DFT results

r²SCAN predicts that Al2SbAs (space group I-42d, tetragonal) has a powder d of 33.9 pm/V, a largest d with pump and harmonic polarised alike of 46.4 pm/V and a Miller ratio of 0.058 pm/V.